{"compound": "Si: the Si(001) surface with 3 Cl added and 2 Si removed, structure 942c84", "method": "r2SCAN", "total energy change from the initial state [eV]": -0.18}